Calculated properties

O11Tb2Te4 in C2/c, temp. 600 K | r²SCAN | a-axis lattice thermal conductivity of a single 100 nm grain: 1.7 W/(m·K) | lattice thermal conductivity along the b axis within a single 100 nm grain: 1.3 W/(m·K) | κL along c in a single 100 nm grain: 1.2 W/(m·K)
Ag5Ba2Se6Y in C2/m, temp. 300 K | r²SCAN+rVV10 | a-axis lattice thermal conductivity of a single 100 nm grain: 0.47 W/(m·K) | lattice thermal conductivity along the b axis within a single 100 nm grain: 0.59 W/(m·K) | κL along c in a single 100 nm grain: 0.46 W/(m·K)
vanadium monoxide (VO) in Pmmn, temp. 300 K | r²SCAN+U | a-axis lattice thermal conductivity of a single 100 nm grain: 39 W/(m·K) | lattice thermal conductivity along the b axis within a single 100 nm grain: 32 W/(m·K) | κL along c in a single 100 nm grain: 27 W/(m·K)
CrMn5O12 in C2/m, temp. 300 K | r²SCAN+U+rVV10 | a-axis lattice thermal conductivity of a single 100 nm grain: 51 W/(m·K) | lattice thermal conductivity along the b axis within a single 100 nm grain: 46 W/(m·K) | κL along c in a single 100 nm grain: 3.5 W/(m·K)
BN2Na3 in P2_1/c, temp. 300 K | r²SCAN | a-axis lattice thermal conductivity of a single 100 nm grain: 2.3 W/(m·K) | lattice thermal conductivity along the b axis within a single 100 nm grain: 2.0 W/(m·K) | κL along c in a single 100 nm grain: 2.3 W/(m·K)
calcium orthogermanate (Ca2GeO4) in Fddd, temp. 300 K | r²SCAN | a-axis lattice thermal conductivity of a single 100 nm grain: 4.5 W/(m·K) | lattice thermal conductivity along the b axis within a single 100 nm grain: 5.2 W/(m·K) | κL along c in a single 100 nm grain: 5.3 W/(m·K)
BaO8SnV2 in P-3, temp. 300 K | r²SCAN | a-axis lattice thermal conductivity of a single 100 nm grain: 1.3 W/(m·K) | lattice thermal conductivity along the b axis within a single 100 nm grain: 1.3 W/(m·K) | κL along c in a single 100 nm grain: 0.87 W/(m·K)
AsCuFeO6 in C2/c, temp. 600 K | r²SCAN+U | a-axis lattice thermal conductivity of a single 100 nm grain: 5.3 W/(m·K) | lattice thermal conductivity along the b axis within a single 100 nm grain: 5.1 W/(m·K) | κL along c in a single 100 nm grain: 2.8 W/(m·K)